First-principles data

## orthorhombic La<sub>4</sub>Bi<sub>3</sub>As (Cmmm)
r2SCAN+rVV10 results
states at the Fermi level per eV per atom of its element (La 5d): 0.071
states at the Fermi level per eV per atom of its element (La 4f): 0.019
states at the Fermi level per eV per atom of its element (Bi 6s): 0.00
states at the Fermi level per eV per atom of its element (Bi 6p): 0.071
states at the Fermi level per eV per atom of its element (As 4s): 0.00
states at the Fermi level per eV per atom of its element (As 4p): 0.041

## trigonal Mg<sub>4</sub>HfIn<sub>7</sub> (P-3m1)
r²SCAN results
states at the Fermi level per eV per atom of its element (Hf 5d): 1.36
states at the Fermi level per eV per atom of its element (In 5s): 0.10
states at the Fermi level per eV per atom of its element (In 5p): 0.36

## monoclinic Zr<sub>2</sub>Ta<sub>4</sub>Sn<sub>3</sub>C<sub>3</sub> (C2/c)
r²SCAN results
states at the Fermi level per eV per atom of its element (Zr 4d): 0.73
states at the Fermi level per eV per atom of its element (Ta 5d): 0.83
states at the Fermi level per eV per atom of its element (Sn 5s): 0.042
states at the Fermi level per eV per atom of its element (Sn 5p): 0.23
states at the Fermi level per eV per atom of its element (C 2p): 0.086

## tetragonal Sc<sub>2</sub>CoIn<sub>8</sub> (P4/mmm)
r²SCAN results
states at the Fermi level per eV per atom of its element (Sc 3d): 0.59
states at the Fermi level per eV per atom of its element (Co 3d): 0.86
states at the Fermi level per eV per atom of its element (In 5s): 0.060
states at the Fermi level per eV per atom of its element (In 5p): 0.20

## hexagonal Zr<sub>6</sub>RhIn<sub>2</sub> (P-62m)
r²SCAN results
states at the Fermi level per eV per atom of its element (Zr 4d): 1.17
states at the Fermi level per eV per atom of its element (Rh 4d): 0.29
states at the Fermi level per eV per atom of its element (In 5s): 0.024
states at the Fermi level per eV per atom of its element (In 5p): 0.31

## CaCu3Ni4O12 (Im-3)
r2SCAN+U results
states at the Fermi level per eV per atom of its element (Ca 3d): 0.011
states at the Fermi level per eV per atom of its element (Cu 3d): 0.052
states at the Fermi level per eV per atom of its element (Ni 3d): 0.20
states at the Fermi level per eV per atom of its element (O 2p): 0.22

## tetragonal LaPd<sub>2</sub>Zn<sub>2</sub> (I4/mmm)
r²SCAN results
states at the Fermi level per eV per atom of its element (La 5d): 0.77
states at the Fermi level per eV per atom of its element (La 4f): 0.097
states at the Fermi level per eV per atom of its element (Pd 4d): 0.17
states at the Fermi level per eV per atom of its element (Zn 3d): 0.007

## Mg3Zn9Al2 (Immm)
r²SCAN results
states at the Fermi level per eV per atom of its element (Zn 3d): 0.007
states at the Fermi level per eV per atom of its element (Al 3p): 0.32

## orthorhombic Sc<sub>6</sub>PdPt<sub>5</sub> (Cmmm)
r²SCAN results
states at the Fermi level per eV per atom of its element (Sc 3d): 0.53
states at the Fermi level per eV per atom of its element (Pd 4d): 0.24
states at the Fermi level per eV per atom of its element (Pt 5d): 0.23

## Sn5Te4S (I4/mmm)
r2SCAN+rVV10 results
states at the Fermi level per eV per atom of its element (Sn 5s): 0.008
states at the Fermi level per eV per atom of its element (Sn 5p): 0.055
states at the Fermi level per eV per atom of its element (Te 5s): 0.004
states at the Fermi level per eV per atom of its element (Te 5p): 0.020
states at the Fermi level per eV per atom of its element (S 3p): 0.011

## orthorhombic CuPdPtSe<sub>4</sub> (Imma)
r²SCAN results
states at the Fermi level per eV per atom of its element (Cu 3d): 0.13
states at the Fermi level per eV per atom of its element (Pd 4d): 0.73
states at the Fermi level per eV per atom of its element (Pt 5d): 0.40
states at the Fermi level per eV per atom of its element (Se 4p): 0.40

## tetragonal AcFeTh<sub>2</sub>N<sub>5</sub> (I4/mcm)
r²SCAN results
states at the Fermi level per eV per atom of its element (Fe 3d): 0.53
states at the Fermi level per eV per atom of its element (Ac 6d): 0.059
states at the Fermi level per eV per atom of its element (Ac 5f): 0.040
states at the Fermi level per eV per atom of its element (Th 6d): 0.067
states at the Fermi level per eV per atom of its element (Th 5f): 0.069
states at the Fermi level per eV per atom of its element (N 2p): 0.19

## tetragonal MnFeSn<sub>4</sub> (I4/mcm)
r²SCAN results
states at the Fermi level per eV per atom of its element (Mn 3d): 0.27
states at the Fermi level per eV per atom of its element (Fe 3d): 0.38
states at the Fermi level per eV per atom of its element (Sn 5s): 0.045
states at the Fermi level per eV per atom of its element (Sn 5p): 0.17

## V4WS8 (P63/mmc)
r²SCAN results
states at the Fermi level per eV per atom of its element (W 5d): 0.36
states at the Fermi level per eV per atom of its element (V 3d): 0.10
states at the Fermi level per eV per atom of its element (S 3p): 0.010

## orthorhombic Sr<sub>2</sub>NiSn<sub>3</sub> (Fmmm)
r²SCAN results
states at the Fermi level per eV per atom of its element (Sr 4d): 0.36
states at the Fermi level per eV per atom of its element (Ni 3d): 0.75
states at the Fermi level per eV per atom of its element (Sn 5s): 0.013
states at the Fermi level per eV per atom of its element (Sn 5p): 0.41

## tetragonal LaNiIrSnP (P4/nmm)
r²SCAN results
states at the Fermi level per eV per atom of its element (P 3p): 0.21

## tetragonal YRhPO (P4/nmm)
r²SCAN results
states at the Fermi level per eV per atom of its element (Y 4d): 0.14
states at the Fermi level per eV per atom of its element (Rh 4d): 0.84
states at the Fermi level per eV per atom of its element (P 3p): 0.43
states at the Fermi level per eV per atom of its element (O 2p): 0.032

## rhombohedral Cr<sub>6</sub>GaAs (R-3)
r²SCAN results
states at the Fermi level per eV per atom of its element (Cr 3d): 0.20
states at the Fermi level per eV per atom of its element (Ga 4s): 0.029
states at the Fermi level per eV per atom of its element (Ga 4p): 0.16
states at the Fermi level per eV per atom of its element (As 4s): 0.023
states at the Fermi level per eV per atom of its element (As 4p): 0.095

## 9R copper
r²SCAN results
states at the Fermi level per eV per atom of its element (Cu 3d): 0.097

## monoclinic Zr<sub>5</sub>Pt (Cm)
r²SCAN results
states at the Fermi level per eV per atom of its element (Zr 4d): 1.16
states at the Fermi level per eV per atom of its element (Pt 5d): 0.27

## orthorhombic Sc<sub>6</sub>NiCu<sub>5</sub> (Cmmm)
r²SCAN results
states at the Fermi level per eV per atom of its element (Sc 3d): 0.72
states at the Fermi level per eV per atom of its element (Ni 3d): 0.37
states at the Fermi level per eV per atom of its element (Cu 3d): 0.11

## rhombohedral BaCa<sub>2</sub>Au<sub>9</sub> (R-3m)
r²SCAN results
states at the Fermi level per eV per atom of its element (Ba 5d): 0.52
states at the Fermi level per eV per atom of its element (Ca 3d): 0.36
states at the Fermi level per eV per atom of its element (Au 5d): 0.095

## monoclinic Ca<sub>3</sub>PdSi<sub>3</sub> (C2/m)
r²SCAN results
states at the Fermi level per eV per atom of its element (Ca 3d): 0.24
states at the Fermi level per eV per atom of its element (Pd 4d): 0.26
states at the Fermi level per eV per atom of its element (Si 3p): 0.34

## tetragonal VCr<sub>4</sub>Mn<sub>5</sub> (P4/mmm)
r²SCAN results
states at the Fermi level per eV per atom of its element (V 3d): 0.26
states at the Fermi level per eV per atom of its element (Cr 3d): 0.71
states at the Fermi level per eV per atom of its element (Mn 3d): 0.21